First-principles data

- rhombohedral bismuth magnesium titanate (Bi2MgTiO6) in R3: r2SCAN theoretical least direct gap with spin-orbit coupling 2.94 eV
- hexagonal Zr5Pb3Se in P6_3/mcm: r2SCAN states at the Fermi level per eV per atom of its element (Zr 4d) 0.57, states at the Fermi level per eV per atom of its element (Pb 6s) 0.002, states at the Fermi level per eV per atom of its element (Pb 6p) 0.050, states at the Fermi level per eV per atom of its element (Se 4p) 0.037